PtCO3 in P21/m | HSE06+D3 | net moment: 0.00 μB/formula unit
KInSb4 in Pnma | r2SCAN+rVV10 | total magnetic moment: 0.00 μB per formula unit